First-principles data

Formula	Symmetry	Case	Method	Remark	Result
CaAgSeI	No. 166	-	PET-OMat-S+D3(BJ) (machine-learned potential)	-	volume per atom 28.4 Å³/atom
K4IrO4 (potassium iridium oxide)	No. 12	at T = 300 K	DFT (r2SCAN)	-	median mean free path of heat-carrying phonons 9.1 nm; median v_g (heat carriers) 2.1 km s⁻¹; median relaxation time τ of the heat carriers 4.0 ps
hexagonal Hf5Si3(10-10) grown on hexagonal AlN(11-20)	-	-	r2SCAN+rVV10	-	shortest nearest-neighbor distance across the interface 2.11 Å; potential step due to the interface dipole 0.617 eV
Cs2NaAcCl6 (cesium sodium actinium chloride)	No. 14	-	r2SCAN+rVV10	-	principal component of the electric field gradient at the cesium site 3.02 ×10²¹ V/m²; EFG asymmetry parameter η at the Cs site 0.67; absolute value of the nuclear quadrupole coupling constant of cesium 0.250 MHz; highest Cs NQR frequency 0.051 MHz; principal component of the electric field gradient at the sodium site 0.052 ×10²¹ V/m²; EFG asymmetry parameter η at the Na site 0.69
C12H8Ca2O6	No. 14	-	r2SCAN+rVV10	-	heat of formation -0.85 eV per atom
Y-Fe-In compound Y6Fe2In	No. 71	-	r2SCAN+rVV10	-	heat of formation -0.13 eV per atom
BaNi5Si2	Immm	-	DFT (r2SCAN)	-	reflectance at a wavelength of 450 nm 50 %; reflectance at a wavelength of 550 nm 55 %; reflectance at a wavelength of 633 nm 59 %; reflectance at a wavelength of 650 nm 60 %
Y-Co-Zn compound Y2CoZn	No. 123	(110) surface plane, 9.6 Å thick layer	hybrid DFT (HSE06)	-	total magnetic moment per atom 0.23 μ_B/atom
ScAlSi (scandium aluminum silicide)	No. 63	-	DFT (r2SCAN)	-	average Bader charge of Sc 1.48 e; average Bader charge of Al 1.01 e; average Bader charge of Si -2.50 e
InGa3As4	I-42m	temperature: 300	Boltzmann equation in r2SCAN+rVV10	-	r²SCAN+rVV10 κ_l,avg at T = 300 K 22.1 W/(m·K); r2SCAN BTE phonon thermal conductivity κ_ph in the direction of poorest heat conduction at 300 K 21.01 W/(m·K); highest-to-lowest directional ratio of lattice thermal conductivity κ_l at 300 K obtained by solving the BTE with r2SCAN force constants 1.07; mean phonon Γ/ω at 300 K (r2SCAN BTE) 0.65 %; off-diagonal fraction κ_OD/κ_L at 300 K (BTE, r2SCAN) 0.69 %
monoclinic hafnium oxide	No. 14	carbon substituting for oxygen neighboring calcium substituting for hafnium	DFT (r2SCAN)	the host may rearrange around C_O–Ca_Hf(+1)	(+1/+2) charge transition level above the VBM 2.21 eV; (0/+1) charge transition level above the VBM 2.56 eV
V-Cu compound V3Cu2	No. 139	-	vdW-DF3-opt1	-	density of electronic states g(E) within roughly 0.2 eV on either side of the Fermi level 0.735 states/eV per atom
cubic HfIr3(100) contact to orthorhombic Cu2MgSiS4(010)	-	-	r2SCAN+rVV10 with HSE06 band edges	this method failed a lab check: a barrier's change between two metals on one substrate	barrier height Φ_Bn 1.80 eV; barrier height Φ_Bp 1.31 eV
Ti4MnBi2	I4/mcm	no spin	DFT (r2SCAN)	-	volumetric mass density 8.03 g cm⁻³; atomization energy per atom 4.04 eV per atom; total DOS at the Fermi energy 1.241 per eV per atom
ScHfNiRh	F-43m	-	DFT (r2SCAN)	-	CIELAB lightness 67; a* (CIELAB colour) 5; yellowness (b*) 5; CIELAB chroma 8
Cs3AlGe2O7	C2/c	-	DFT (r2SCAN)	-	B_0 34 GPa
Ba2Cu7(AsO4)6	P-1	-	DFT (r2SCAN)	-	stiffness coefficient c11 141 GPa; stiffness coefficient c12 53.4 GPa; stiffness coefficient c13 52.5 GPa; stiffness coefficient c22 107 GPa; stiffness coefficient c23 64.5 GPa; stiffness coefficient c33 167 GPa
Mg3PdAu2	P4/mmm	-	DFT (r2SCAN)	-	B_0 96 GPa
LaYRu2Si2 (lanthanum yttrium ruthenium silicide)	No. 99	-	DFT (r2SCAN)	-	average Bader volume of La 24.9 Å^3; average Bader volume of Y 18.2 Å^3; average Bader volume of Ru 19.1 Å^3; average Bader volume of Si 20.7 Å^3
TlSrTiBr6 (thallium strontium titanium bromide)	No. 9	-	r2SCAN+U+rVV10	-	average Bader charge of Tl 0.72 e; average Bader charge of Sr 1.62 e; average Bader charge of Ti 1.80 e; average Bader charge of Br -0.69 e
La4Sn2O	I4/mmm	-	DFT (r2SCAN)	metallic, and in good metals electrons carry most of the heat	B/G 2.05; longitudinal sound velocity 4.01 km s⁻¹; shear wave velocity 2.18 km s⁻¹; mean acoustic wave velocity 2.43 km s⁻¹; Debye temperature T_D 233 K; minimal lattice thermal conductivity (k_min) 0.48 W/(m·K)
C16H32CoN2O16P4	No. 2	-	r2SCAN+rVV10	-	C 2p orbital occupancy per atom 2.9; C 2p-band center vs. VBM (occupied states) -5.24 eV; P 3p orbital occupancy per atom 1.1; P 3p-band center vs. VBM (occupied states) -7.32 eV; O 2p orbital occupancy per atom 4.9; O 2p-band center vs. VBM (occupied states) -5.14 eV
Nb-Fe-In compound Nb2FeIn	No. 123	-	DFT (r2SCAN)	-	principal component of the electric field gradient at the niobium site 1.52 ×10²¹ V/m²; EFG asymmetry parameter η at the Nb site 0.48; absolute value of the nuclear quadrupole coupling constant of niobium 11.7 MHz; highest Nb NQR frequency 1.92 MHz; principal component of the electric field gradient at the iron site 1.17 ×10²¹ V/m²; EFG asymmetry parameter η at the Fe site 0.57
Y2MgTiN (yttrium magnesium titanium nitride)	No. 123	-	DFT (r2SCAN)	-	imaginary part of the interband dielectric function at 3 eV 11; imaginary part of the interband dielectric function at 5 eV 5.4
CaY2S2F4	I4/mmm	(001) surface	DFT (r2SCAN)	-	surface formation energy 0.56 J m-2
SrBi15Ti12O48 (strontium bismuth titanium oxide)	No. 1	-	DFT (r2SCAN)	-	conduction-band effective mass 3.90 m_e
delafossite PtCoO2	-	biaxially strained by -1.5% in the (10-10) plane	DFT (PBEsol)	-	lowest ω_opt(Γ) (< 0 if imaginary) 163.0 cm-1
Ti-Ir-Cu compound Ti6IrCu	No. 123	-	DFT (r2SCAN)	-	heat of formation -0.25 eV per atom
BaRhGa2	Cmcm	-	DFT (r2SCAN)	-	Ga 4p orbital occupancy per atom 2.3; occupied Ga 4p band centre relative to E_F -2.80 eV
Ca2IrAg	P4/mmm	193Ir Mössbauer spectrum	DFT (r2SCAN)	-	Ir Mössbauer shift δ (w.r.t. Ir metal) 1.26 mm/s
SrV6O11 (strontium vanadium oxide)	No. 11	-	r2SCAN+U	-	m_h* normal to the bc plane 2.4 m_e; hole effective mass along the c axis 5.3 m_e; hole eff. mass (b direction) 13 m_e
Na2LiInBr2Cl4	No. 1	+0.8% [100] uniaxial strain	hybrid DFT (HSE06)	-	computed smallest direct gap 4.651 eV